According to PBEsol+DMFT at 600 K with a fixed double counting, Ti4GeSi7 in I212121 has a magnetic-ion contribution to the states at the poorer edge of the DMFT gap (0 if there is no gap or a wide band sets it) of 0.00 % and an electronic heat capacity coefficient by DMFT of 13.0 mJ/(mol K²).
At the r2SCAN+rVV10 level, Sr2PtI in P21/m shows an energy above the hull (EAH) of 0.0 meV atom⁻¹, an atomization energy per atom of 4.09 eV per atom, a total DOS at the Fermi energy of 0.38 per eV per atom, a bare Sommerfeld coefficient of 3.60 mJ/(mol K²), a calculated density of 6.42 g/cm³ and a formation energy with SOC of -1.187 eV per atom.
According to r2SCAN, CaY2GaN in P4/mmm has an energy above the hull (EAH) of 42 meV atom⁻¹, an atomization energy per atom of 4.64 eV per atom, a total DOS at the Fermi energy of 0.08 per eV per atom, a bare Sommerfeld coefficient of 0.90 mJ/(mol K²) and a calculated density of 4.65 g/cm³.
According to PBEsol+DMFT, Zr6RuRh in I4/mmm has an electronic specific heat coefficient C_el/T of 19.296 mJ/(mol K²).
At the PBEsol level, BaCuP in P-6m2 shows a minimum optical phonon frequency ω_min at the Γ point (imaginary modes negative) of 110.8 cm^-1, a mean coefficient of linear thermal expansion at T = 300 K of 13.79 ×10⁻⁶ K⁻¹, a linear thermal expansion coefficient perpendicular to the c axis at 300 K of 11.60 ×10⁻⁶ K⁻¹, a linear thermal expansion coefficient parallel to the c axis at 300 K of 18.19 ×10⁻⁶ K⁻¹, a thermodynamic Grüneisen parameter γ_th at 300 K of 1.561 and a constant-pressure heat capacity at 300 K of 72.30 J/(mol K).
At the r2SCAN level, KBa3NbO6 in R-3c shows a Cv (T = 50 K) of 62 J/(mol K), a Cv (T = 100 K) of 128 J/(mol K), a Cv (T = 200 K) of 204 J/(mol K), a Cv (T = 298 K) of 235 J/(mol K), a Cv (T = 600 K) of 263 J/(mol K) and a Cv (T = 1000 K) of 271 J/(mol K).
At the PBEsol+DMFT level, Hf5TiTe6 in P-62m shows an electronic specific heat coefficient C_el/T of 4.02 mJ/(mol K²).
At the r2SCAN level, Cu5Ga2Al in I4/mmm shows an energy above the hull (EAH) of 62 meV atom⁻¹, an atomization energy per atom of 3.70 eV per atom, a total DOS at the Fermi energy of 0.21 per eV per atom, a bare Sommerfeld coefficient of 3.84 mJ/(mol K²) and a calculated density of 7.97 g/cm³.
According to r2SCAN, Y3Sc in Imm2 has an energy above the hull (EAH) of 35 meV atom⁻¹, an atomization energy per atom of 4.06 eV per atom, a total DOS at the Fermi energy of 0.87 per eV per atom, a bare Sommerfeld coefficient of 8.20 mJ/(mol K²) and a calculated density of 4.11 g/cm³.
According to r2SCAN, LaPdPt4 in P-6m2 has an energy above the hull (EAH) of 0.0 meV atom⁻¹, an atomization energy per atom of 5.93 eV per atom, a total DOS at the Fermi energy of 0.62 per eV per atom, a bare Sommerfeld coefficient of 8.76 mJ/(mol K²), a calculated density of 15.28 g/cm³ and a formation energy with SOC of -0.787 eV per atom.
At the PBEsol+DMFT level, La2TiZnBi2O2 in P-4m2 shows an electronic specific heat coefficient C_el/T of 16.840 mJ/(mol K²).
According to r2SCAN, Y2HfPd9 in P4/mmm has an energy above the hull (EAH) of 0.0 meV atom⁻¹, an atomization energy per atom of 5.18 eV per atom, a total DOS at the Fermi energy of 0.24 per eV per atom, a bare Sommerfeld coefficient of 7.0 mJ/(mol K²), a calculated density of 10.9 g/cm³ and a formation energy with SOC of -0.888 eV per atom.